compound; space group; method; remark; barrier to splitting gaseous H2 in r2SCAN [eV]
Rh4GaGeAs2 (011); No. 6; r²SCAN; on the GaAs side of (011), with the saddle 0.06 eV below the gas; 0